Hf3Ti7Ga3Sb3 [P-62m] by DFT-r2SCAN -> field gradient Vzz (Hf) 2.96 ×10²¹ V/m², field gradient's asymmetry (Hf) 0.19, quadrupole coupling size (Hf) 242 MHz, highest NQR line (Hf) 51.6 MHz, field gradient Vzz (Ga) 5.06 ×10²¹ V/m², field gradient's asymmetry (Ga) 0.79
Be4IrAl [#216] by DFT-PBEsol (remark: doubtful) -> static permittivity 30.1